DFT results

We ran r2SCAN on BaCu6Te6Se [P2] and found that its cell volume (14 atoms) is 341.0 Å³ and its volume per atom is 24.36 Å³.
We ran PBEsol on In3GaAlAs5 [Cm] and found that its unit cell volume is 517.0 Å³, its number of formula units Z is 2 and its volume per atom is 25.85 Å³.
We ran r2SCAN on AgCu(SO$_{4}$)$_{2}$ [R-3] and found that its volume of the unit cell (hexagonal axes) is 411.5 Å³, its number of atoms in the cell is 36 and its volume per atom is 11.43 Å³.
When Pb6Cd2TeSSe6 [I4mm, no. 107] is calculated with PBEsol, the unit cell volume is 875.4 Å³ and the number of formula units Z is 2.